Calculated properties

Calculations on orthorhombic Ti3O3N2 in Cmcm with DFT-r2SCAN yield a theoretical Kane energy at the minimum direct band gap of 1.08 eV.
Calculations on orthorhombic Ag7CuCr8Hf8S32 in Fmm2 (gap: HSE06, wavelength: 589, thickness: 500) with DFT-r2SCAN yield a theoretical Kane energy at the minimum direct band gap of 0.62 eV.
With DFT-r2SCAN, we obtain for orthorhombic SrTiO3 (strontium titanium trioxide) in Amm2 a theoretical Kane energy at the minimum direct band gap of 1.08 eV.